Zr7Ni4Pd21 (space group P63/mmc) by r2SCAN meta-GGA -> volume of the unit cell (64 atoms) 987.5 Å³, volume per atom 15.43 Å³